Computed values

Crystal & Space group & System & Functional & Cleavage energy [J/m2] \\
\hline
Sn2SSe2Te & Pm & sheet, 1 layer & r2SCAN+D3(BJ) & 0.28 \\
1T-TiSe₂ & - & 2D slab, thickness 1 layer & DFT (LDA) & 0.30 \\
monoclinic NbWS₃Se & C2/m & 2D slab, 2 monolayers & PBE+D3(BJ) & 0.61 \\
Bi2Te2Se & R-3m & sheet, 2 layers & PET-OMat-S+D3(BJ) (machine-learned potential) & 0.42 \\